| Crystal | Space group | Theory | Remark | Result |
|---|---|---|---|---|
| monoclinic Y2CaTe4 | P2/m | r2SCAN + spin-orbit coupling | The undoped crystal's own electrons and holes change the coefficient by 10 μV/K or more up to 10¹⁹ per cm³ at 900 K, and the second set's often at heavier doping and lower temperature too. Those values hang on the gap, and on giving electrons and holes the same relaxation time. r2SCAN usually makes a gap too narrow. HSE06 gives these bands a gap of 0.90 eV | undoped conductivity over relaxation time (best conducting, 300 K) 9.2e-06 ×10¹⁸ per Ω m s; undoped conductivity over relaxation time (best conducting, 600 K) 0.012 ×10¹⁸ per Ω m s; undoped conductivity over relaxation time (best conducting, 900 K) 0.18 ×10¹⁸ per Ω m s; undoped conductivity over relaxation time (second, 300 K) 7.6e-06 ×10¹⁸ per Ω m s; undoped conductivity over relaxation time (second, 600 K) 0.0097 ×10¹⁸ per Ω m s; undoped conductivity over relaxation time (second, 900 K) 0.14 ×10¹⁸ per Ω m s |
| Ag2HgGeS4 | Pc | r2SCAN + spin-orbit coupling | The undoped crystal's own electrons and holes change the coefficient by 10 μV/K or more up to 10¹⁹ per cm³ at 900 K, and the second set's often at heavier doping and lower temperature too. Those values hang on the gap, and on giving electrons and holes the same relaxation time. r2SCAN usually makes a gap too narrow. HSE06 gives these bands a gap of 1.54 eV | undoped conductivity over relaxation time (best conducting, 600 K) 0.0014 ×10¹⁸ per Ω m s; undoped conductivity over relaxation time (best conducting, 900 K) 0.043 ×10¹⁸ per Ω m s; undoped conductivity over relaxation time (second, 600 K) 0.0013 ×10¹⁸ per Ω m s; undoped conductivity over relaxation time (second, 900 K) 0.039 ×10¹⁸ per Ω m s; undoped conductivity over relaxation time (third, 600 K) 0.0012 ×10¹⁸ per Ω m s; undoped conductivity over relaxation time (third, 900 K) 0.038 ×10¹⁸ per Ω m s |